Calculated properties

CoGaAl2 [P63cm] by r2SCAN → magnetic moment per formula unit 0.00 μB
low-temperature monoclinic BaBiO3 [No. 14] by r2SCAN → magnetic moment per formula unit 0.00 μB
RbCoTe2 [P-1] by r²SCAN+rVV10 → magnetic moment per formula unit 0.00 μB
Mn2PtSb6 [P-31m] by r2SCAN → magnetic moment per formula unit 0.00 μB